Simulation summary

| Compound | Symmetry | Functional | Frequency of the most intense IR-active phonon [1/cm] | Integrated molar absorption coefficient of the strongest IR band [km/mol] | Total IR intensity [km/mol] | Maximum polar-mode LO frequency ωLO [1/cm] |
|---|---|---|---|---|---|---|
| Sr2OSe | P4/nmm | r2SCAN+rVV10 and r2SCAN | 329 | 961 | 1937 | 496 |
| Ga2InN3 | Cmc21 | r2SCAN | 517 | 1674 | 5666 | 704 |